Ag2K2NpS4 in C2/m
functional: DFT-r2SCAN
conventional cell volume (Z = 2): 439.0 Å³

SrAl4 in I4/mmm
functional: DFT-r2SCAN
unit cell volume (10 atoms): 221.9 Å³
volume per atom: 22.19 Å³

Co2CuGe2 in Pmma
functional: DFT-r2SCAN
unit cell volume: 125.9 Å³
number of formula units Z: 2

GeMnO6Te in P6322
functional: r2SCAN+U+rVV10
unit cell volume (18 atoms): 207.2 Å³